formula & space group & method & result \\
\hline
Y2ZrC2N & C2/m & DFT (r2SCAN) & volume of the unit cell 352.0 Å³; number of formula units Z 4; volume per atom 14.67 Å³ \\
Al4NiCo2Ir & Pmmm, #47 & DFT (PBEsol) & volume of the unit cell 96.34 Å³; number of formula units Z 1 \\
YAl3N4 & R-3m & MACE-MPA-0 (machine-learned potential) & volume of the unit cell (hexagonal axes) 238.0 Å³; number of atoms in the cell 24 \\
Zn2CdSSe2 & P3m1, #156 & DFT (PBEsol) & volume of the unit cell 138.6 Å³; number of atoms in the cell 6; volume per atom 23.10 Å³ \\
Ti2MnMgO6 & R3, #146 & r2SCAN+U & volume of the unit cell (hexagonal axes, Z = 3) 317.1 Å³ \\
TaAlCa2O6 & Fm-3m, #225 & DFT (r2SCAN) & volume of the unit cell 452.4 Å³; number of formula units Z 4 \\
Cd2Zn3Se2Te3 & Cm & hybrid DFT (HSE06) & volume of the unit cell (20 atoms) 578.6 Å³ \\
rutile vanadium(IV) oxide & P42/mnm, #136 & DFT (PBEsol) & volume of the unit cell (Z = 2) 57.76 Å³ \\
AgZrSb2 & Pmmn, #59 & DFT (r2SCAN) & volume of the unit cell 186.6 Å³; number of formula units Z 2; volume per atom 23.32 Å³ \\
WCoP2 & P63/mmc, #194 & DFT-LDA & volume of the unit cell (8 atoms) 101.6 Å³ \\
Sn3La4 & I-43d, #220 & hybrid DFT (HSE06) & volume of the unit cell (28 atoms) 950.3 Å³ \\
Sn2Nb3Ta & Amm2, #38 & PET-OMat-S (machine-learned potential) & volume of the unit cell 232.4 Å³; number of formula units Z 2; volume per atom 19.37 Å³ \\
AgCa2LiF6 & R3, #146 & PBEsol+D3(BJ) & volume of the unit cell (hexagonal axes, 30 atoms) 409.0 Å³; volume per atom 13.63 Å³ \\
Ti2PtPdGa2 & P-6m2 & DFT (r2SCAN) & volume of the unit cell (6 atoms) 90.96 Å³ \\
tungsten triselenide (WSe3) & P4/nmm, #129 & GFN1-xTB (tight binding) & volume of the unit cell (Z = 2) 251.0 Å³ \\
aurous sulfide (Au2S) & Pn-3m, #224 & PW91 & volume of the unit cell (Z = 2) 153.9 Å³ \\
SnIrSr & P4/nmm, #129 & HISS & volume of the unit cell 152.6 Å³; number of formula units Z 2; volume per atom 25.43 Å³ \\
HfSTe & P63mc, #186 & r2SCAN+rVV10 & volume of the unit cell 160.5 Å³; number of atoms in the cell 6 \\
MoUBaO7 & Cmcm, #63 & r2SCAN+rVV10 & volume of the unit cell 552.8 Å³; number of atoms in the cell 40 \\
HfRhCuGa & F-43m & DFT (r2SCAN) & volume of the unit cell 241.3 Å³; number of atoms in the cell 16 \\
Fe4YLa3O12 & Im-3m, #229 & DFT (PBEsol) & volume of the unit cell (40 atoms) 435.2 Å³ \\
SnCuSm & P63mc, #186 & DFT (r2SCAN) & volume of the unit cell 134.5 Å³; number of atoms in the cell 6 \\
PtCoSi4 & P4/mmm, #123 & PET-OMAD-S (machine-learned potential) & volume of the unit cell (Z = 1) 84.18 Å³ \\
In12NiCo & I4/mmm, #139 & DFT (PBEsol) & volume of the unit cell 633.8 Å³; number of atoms in the cell 28 \\